[rVV10] HfPtS₃Se in Cm, No. 8: conventional cell volume = 266.5 Å³, number of formula units Z = 2
[PBE+U] CuFe₃O₂F₆ in P2₁/c, No. 14: conventional cell volume (Z = 2) = 285.4 Å³, volume per atom = 11.89 Å³
[SevenNet-0 (machine-learned potential)] In₆SbAs₂P₃ in P31m, No. 157: conventional cell volume = 347.3 Å³, number of atoms in the cell = 12, volume per atom = 28.94 Å³
[EAM (force field)] TaW₂ in P3̄m1, No. 164: conventional cell volume (3 atoms) = 49.42 Å³
[LAK] TiNi₂Zn in Fm3̄m, No. 225: conventional cell volume = 206.6 Å³, number of formula units Z = 4
[HSEsol] Cu2BeSiTe4 in I-4: conventional cell volume (16 atoms) = 390.4 Å³, volume per atom = 24.40 Å³
[r²SCAN] WRu₄Al₃ in I4/mmm, No. 139: conventional cell volume = 218.6 Å³, number of formula units Z = 2
[r²SCAN] Na₃SrMnO₅ in P1, No. 1: conventional cell volume = 129.5 Å³, number of formula units Z = 1, volume per atom = 12.95 Å³
[PBEsol] L12 MnNi₃ in Pm3̄m, No. 221: conventional cell volume (4 atoms) = 43.05 Å³
[r²SCAN] TlUO₃ in Pm3̄m, No. 221: conventional cell volume = 81.15 Å³, number of formula units Z = 1
[r²SCAN] TmZn in Pm3̄m, No. 221: conventional cell volume (Z = 1) = 44.10 Å³
[SevenNet-0 (machine-learned potential)] Al₃BN₂As₂ in Pmm2, No. 25 (remark: doubtful: it relaxed to a cell whose proportions differ from the given one's by over 8%): conventional cell volume (Z = 1) = 109.4 Å³
[r2SCAN+SOC] Zr₂RuGe₂ in P4/mbm, No. 127: conventional cell volume (10 atoms) = 174.7 Å³
[r²SCAN] Rb₄OI₂ in I4/mmm, No. 139: conventional cell volume = 564.1 Å³, number of atoms in the cell = 14
[PET-MAD-S 1.6+D3(BJ) (machine-learned potential)] SrN₃Br in P2₁/m, No. 11: conventional cell volume = 178.9 Å³, number of formula units Z = 2
[r²SCAN] LiAlS₂ (lithium aluminum disulfide) in I4̄2d, No. 122: conventional cell volume (Z = 4) = 316.2 Å³
[r2SCAN+rVV10] K₄Pt₃Sb₂ in P3̄m1, No. 164: conventional cell volume = 254.9 Å³, number of formula units Z = 1, volume per atom = 28.32 Å³
[r²SCAN] BaMnPdAs2 in P4/nmm: conventional cell volume (Z = 2) = 231.1 Å³
[PBEsol] In₂O₃ (indium sesquioxide) in C2/m, No. 12: conventional cell volume (Z = 4) = 262.2 Å³
[r2SCAN+rVV10] CdSb2Se2S2 in R-3m: conventional cell volume (hexagonal axes) = 514.3 Å³, number of atoms in the cell = 21, volume per atom = 24.49 Å³
[r2SCAN+rVV10] RhAu₄ in I4/m, No. 87: conventional cell volume (10 atoms) = 164.7 Å³
[HSE06] RuIr5 in Cmmm: conventional cell volume = 166.1 Å³, number of atoms in the cell = 12
[r²SCAN] LiCu₄S₄ in P3̄m1, No. 164: conventional cell volume = 142.6 Å³, number of atoms in the cell = 9
[LDA] MoSi2-type FeAl₂ in I4/mmm, No. 139: conventional cell volume (Z = 2) = 71.92 Å³, volume per atom = 11.99 Å³